Simulation summary

hybrid DFT (HSE06) gives CsRb2Bi3Te2SSe3 (Cm) (remark: doubtful: it includes the strain energy of another functional's geometry) a mixing enthalpy with respect to Cm Cs3Bi3Te2SSe3 and Cm Rb3Bi3Te2SSe3 of 1.804 meV/atom.